HSE06+D3(BJ) predicts that ZrSPo (Pnma) has a unit cell volume of 313.1 Å³ and a number of atoms in the cell of 12.

DFT (PBEsol) gives triclinic La$_3$In$_3$Se$_2$S$_4$ (P1, triclinic) a unit cell volume (Z = 1) of 340.5 Å³ and a volume per atom of 28.38 Å³.

r2SCAN+U predicts that CuCoO2 (C2/m) has a cell volume (8 atoms) of 79.44 Å³ and a volume per atom of 9.930 Å³.

mBEEF predicts that tetragonal CaHgZnSi$_2$ (I-4m2, tetragonal) has a volume of the conventional unit cell of 198.0 Å³, a number of formula units Z of 2 and a volume per atom of 19.80 Å³.

r2SCAN meta-GGA gives orthorhombic HfVP (Pnma, orthorhombic) a unit-cell volume (Z = 4) of 178.2 Å³ and a volume per atom of 14.85 Å³.

r2SCAN meta-GGA predicts that monoclinic Cu$_2$Nb$_8$O$_{21}$ (C2/m, monoclinic) has a conventional cell volume (62 atoms) of 682.0 Å³.

r2SCAN+D3(BJ)-ATM predicts that Ag3AsS4 (Pmn21) has a volume of the conventional unit cell (Z = 2) of 351.4 Å³.

r2SCAN+rVV10 gives trigonal Ba$_6$IrPtBi (P312, trigonal) a volume of the conventional unit cell of 448.2 Å³, a number of atoms in the cell of 9 and a volume per atom of 49.80 Å³.